Calculated properties

PrV$_2$Al$_{20}$(111) (Fd-3m, cubic) (Pr termination above 3 Al) was studied in r2SCAN meta-GGA, where its vacuum work function equals 3.55 eV.
Within r2SCAN meta-GGA, NiIrO$_4$(100) (Cmmm, orthorhombic) (O termination above NiIrO$_2$) is found to have a vacuum work function of 6.82 eV.
Hf$_6$N$_5$(131) (C2/m, monoclinic) was studied in r2SCAN meta-GGA, where its vacuum work function equals 2.61 eV.
Lu$_2$IrIn(110) (P4/mmm, tetragonal) was studied in r2SCAN meta-GGA, where its vacuum work function equals 3.76 eV.
Within r2SCAN meta-GGA, A15 Nb$_3$Os(211) is found to have a vacuum work function of 3.95 eV.
Within r2SCAN meta-GGA, CoOs(011) (Pmma, orthorhombic) is found to have a vacuum work function of 5.02 eV.
Within r2SCAN meta-GGA, FeCoB$_2$(001) (Amm2, orthorhombic) (Co termination above B) is found to have a vacuum work function of 4.91 eV.
Y$_4$AuAl$_{12}$(100) (Im-3m, cubic) (Al termination above Y$_4$Al$_2$) was studied in r2SCAN meta-GGA, where its vacuum work function equals 3.54 eV.
CsCl-type YIr(111) (Y termination above Ir) was studied in r2SCAN meta-GGA, where its vacuum work function equals 2.58 eV.
Within r2SCAN meta-GGA, Sr$_6$Mg$_{23}$(110) (Fm-3m, cubic) (Sr$_2$Mg$_{11}$ termination above 2 Mg) is found to have a vacuum work function of 3.39 eV.
The (0001) surface of LaSm2Th4N7 (P63/mmc) was studied in r2SCAN meta-GGA, where its vacuum work function equals 3.68 eV.
Ti$_2$MoAl(110) (P4/mmm, tetragonal) (d$_{slab}$ = 9.1 Å) was studied in HSEsol+SOC, where its vacuum work function equals 4.77 eV.
Within r2SCAN+rVV10, Cu$_2$AuGaTe$_4$(101) (I-42m, tetragonal) (a half-occupied layer of Au termination above Te) is found to have a vacuum work function of 5.17 eV.
Within r2SCAN meta-GGA, perovskite CaMoO$_3$(010) (O termination above Mo) is found to have a vacuum work function of 3.37 eV.
Within r2SCAN meta-GGA, the (001) surface of CaPd2P2 (I4/mmm) (ending in half a plane of P over 2 Pd) is found to have a vacuum work function of 4.69 eV.
Within DFT (PBEsol), Cs$_2$Ag$_3$(100) (Immm, orthorhombic) is found to have a vacuum work function of 2.20 eV.
The (103) surface of BaRh2Ge2 (I4/mmm) (ending in Rh over Ge) was studied in r2SCAN meta-GGA, where its vacuum work function equals 3.51 eV.
Within r2SCAN meta-GGA, MgZr$_3$O(021) (Cmcm, orthorhombic) is found to have a vacuum work function of 4.04 eV.
Within rev-vdW-DF2, HfPd$_6$Zn$_5$(010) (Cmmm, orthorhombic) (d$_{slab}$ = 18.1 Å) is found to have a vacuum work function of 4.53 eV.
Fe$_3$Ga$_2$(10-11) (R-3m, rhombohedral) (Ga termination above Fe) was studied in r2SCAN meta-GGA, where its vacuum work function equals 4.30 eV.
EuAgP(0001) (P6$_3$/mmc, hexagonal) (a half-occupied layer of Eu termination above AgP) was studied in r2SCAN meta-GGA, where its vacuum work function equals 2.43 eV.
Within PBEsol+SOC, LaRuFeSi$_2$(100) (I-4m2, tetragonal) (d$_{slab}$ = 4.1 Å) is found to have a vacuum work function of 4.06 eV.
A Se atom occupying a Cl lattice site in a sheet of RuTlOCl$_4$ (substituted fraction x = 1/16) was studied in r2SCAN meta-GGA (remark: doubtful), where its vacuum work function equals 6.71 eV.
Within r2SCAN meta-GGA, Sr$_2$W$_2$N$_5$(010) (C2/m, monoclinic) (Sr$_2$W$_2$N$_5$ termination above Sr$_2$W$_2$N$_5$) is found to have a vacuum work function of 2.39 eV.